DFT results

KNbO2 (P63/mmc); r2SCAN meta-GGA; volume of the conventional unit cell (Z = 2): 102.0 Å³